Simulation summary

At the ensemble Monte Carlo (on r²SCAN's valleys corrected by HSE06) level, rhombohedral indium(II) selenide (bands: hse06, direction: fastest, kelvin: 300, field: 20, length: 50) shows an electron v_avg from x = 0 to 50 nm under an applied field of 20 kV/cm of 1.46 10⁷ cm/s and a μe along the field (Monte Carlo) of 1400 cm² V⁻¹ s⁻¹.